Q: What does PET-MAD-S 1.6 (machine-learned potential) give for Sn₄CuPd₂ (R3̄m) (+1% (112̄0) biaxial strain)?
A: The volume is 21 Å³/atom.

Task: estimate the DFT (PBEsol) result for BiBa₄P₃O₁₀ (P1).
Answer: volume 17 Å³/atom

Q: What does r2SCAN meta-GGA give for Pa₈MgS₁₇ (C2/m)?
A: The volume is 23 Å³/atom.

Task: estimate the r²SCAN+rVV10 result for NdBCTe (Cmce).
Answer: volume 19 Å³/atom

Task: estimate the r2SCAN meta-GGA result for HgTlLi₂F₈ (I4̄m2).
Answer: volume 13 Å³/atom

Task: estimate the SevenNet-0 (machine-learned potential) result for Pt2Pd (I4/mmm).
Answer: volume 16 Å³/atom

Q: What does r2SCAN meta-GGA give for Ir₃FeZr₂ (R3̄m)?
A: The volume is 16 Å³/atom.

Q: What does PET-OMAD-S+D3(BJ) (machine-learned potential) give for C₂H₆Zn (P2₁/c)?
A: The volume is 9 Å³/atom.